Computed values

rhombohedral SnCSi₆ (R3m, no. 160) by PBEsol → volume of the unit cell (hexagonal axes) 446.9 Å³, number of atoms in the cell 24
La2Ir2Cu (Immm) by r2SCAN → volume of the unit cell 213.9 Å³, number of atoms in the cell 10